## ordered CaMgSi0.5Ge0.5 in Cm
DFT-HSE06 results
volume of the unit cell: 1106 Å³
number of atoms in the cell: 48

## In4Si3GeO14 in R-3m
MACE-MPA-0 (machine-learned potential) results
volume of the unit cell (hexagonal axes): 669.6 Å³
number of formula units Z: 3
volume per atom: 10.15 Å³

## RaAc3 in Pm-3m
DFT-PBEsol results
volume of the conventional unit cell (4 atoms): 180.6 Å³

## BaPd2Bi2 in P4/mmm
vdW-DF-C09 results
volume of the conventional unit cell (5 atoms): 134.7 Å³

## Er2CF2 in P-3m1
DFT-r2SCAN results
conventional cell volume: 72.08 Å³
number of formula units Z: 1

## TaCrN2 in P4/mmm
revTPSS results
unit cell volume: 39.50 Å³
number of formula units Z: 1

## BaHSBr in P63mc
DFT-PBEsol results
conventional cell volume (Z = 2): 227.9 Å³

## EuCo4Al in P6/mmm
PBE+U results
unit-cell volume: 268.6 Å³
number of formula units Z: 3